Computed values

Compound, Symmetry, Theory, Remark, Result
Th2N2BrF, R3m, r2SCAN meta-GGA, -, cell volume (hexagonal axes) 358.2 Å³; number of atoms in the cell 18
Pb3Ni2O5, Cmmm, r2SCAN+rVV10, -, cell volume 284.6 Å³; number of formula units Z 2
La3Mg2N4, R-3m, GGA-PBEsol, -, cell volume (hexagonal axes) 429.3 Å³; number of formula units Z 3; volume per atom 15.90 Å³
Ba2Ac2O4IBr, Amm2, BEEF-vdW, -, cell volume (20 atoms) 552.5 Å³
CdPb5S6, Cmm2, rev-vdW-DF2, -, cell volume 629.0 Å³; number of formula units Z 2
Al4Sb3P, P-43m, GGA-PBE, -, cell volume 220.9 Å³; number of formula units Z 1
Cd3Zn5Br16, P2_1/m, r2SCAN+rVV10, -, cell volume 1420 Å³; number of atoms in the cell 48
fergusonite yttrium niobate, C2/c, r2SCAN meta-GGA, -, cell volume 295.4 Å³; number of formula units Z 4
SrZrNi2, P4/mmm, r2SCAN meta-GGA, -, cell volume 78.99 Å³; number of atoms in the cell 4
C14 Ta2Ni3Si, -, GGA-PBEsol, -, cell volume (12 atoms) 151.6 Å³; volume per atom 12.63 Å³
Ba2BiInO6, Fm-3m, r2SCAN meta-GGA, -, cell volume (Z = 4) 606.4 Å³; volume per atom 15.16 Å³
anatase TiO2, I41/amd, LDA+U, -, cell volume 137.2 Å³; number of atoms in the cell 12
Na2LiMoO3F3, R3, GGA-PBEsol, -, cell volume (hexagonal axes) 371.9 Å³; number of atoms in the cell 30; volume per atom 12.40 Å³
MnTiN2, P2/c, r2SCAN meta-GGA, -, cell volume 80.24 Å³; number of atoms in the cell 8
Eu2Au6Al3, R-3c, r2SCAN meta-GGA, -, cell volume (hexagonal axes) 1329 Å³; number of atoms in the cell 66
TaMoS2Se2, Pm, PBE+D3(BJ), -, cell volume 113.9 Å³; number of formula units Z 1
Mg6LuHf, P-6m2, GGA-PBE, -, cell volume (8 atoms) 186.4 Å³
SrCdCr2O8, I-4m2, CAM-B3LYP+SOC, -, cell volume 342.0 Å³; number of formula units Z 2
alpha-beryllium sulfate, -, DFT-LDA, -, cell volume 134.8 Å³; number of formula units Z 2
Y2MnFeO6, P21/c, r2SCAN meta-GGA, -, cell volume 223.8 Å³; number of formula units Z 2
KO3Br, R3m, DFT-LDA, -, "cell volume (hexagonal axes, 15 atoms) 222.4 Å³; volume per atom 14.83 Å³"
lithium hexafluorogermanate, P-31m, optB86b-vdW, -, cell volume 89.77 Å³; number of atoms in the cell 9; volume per atom 9.975 Å³
Ca2La3, R-3m, r2SCAN meta-GGA, -, cell volume (hexagonal axes) 603.9 Å³; number of atoms in the cell 15
LaLuSc2O6, I-42m, SevenNet-l3i5 (machine-learned potential), -, cell volume 256.9 Å³; number of atoms in the cell 20
MgSc3Pt2, P4/mmm, PET-MAD-S 1.6 (machine-learned potential), -, cell volume 115.5 Å³; number of atoms in the cell 6
Pb2MgS3, P4/mmm, r2SCAN+rVV10, -, cell volume 286.2 Å³; number of formula units Z 2; volume per atom 23.85 Å³
R8 germanium, -, Tersoff (force field), doubtful: it relaxed to a cell whose proportions differ from the given one's by over 8%, cell volume (hexagonal axes) 496.2 Å³; number of atoms in the cell 24; volume per atom 20.67 Å³
BaMg5Ga2, Immm, r2SCAN meta-GGA, -, cell volume 400.5 Å³; number of atoms in the cell 16; volume per atom 25.03 Å³
NaAg2Cl3, Immm, SevenNet-l3i5 (machine-learned potential), -, cell volume (Z = 2) 294.2 Å³; volume per atom 24.52 Å³
Y2OBr2, C2/m, r2SCAN+D3(BJ), -, cell volume 508.6 Å³; number of formula units Z 4
Ba3ZnInGe2, C2/c, r2SCAN meta-GGA, -, cell volume (28 atoms) 923.0 Å³
L10 NiCu, P4/mmm, MACE-MPA-0 (machine-learned potential), -, cell volume 22.93 Å³; number of formula units Z 1